Simulation summary

Calculations on matlockite (PbClF) with Boltzmann equation in r2SCAN yield a mean width of the phonons, as a share of their frequency, in r2SCAN at 300 K of 10.7 %.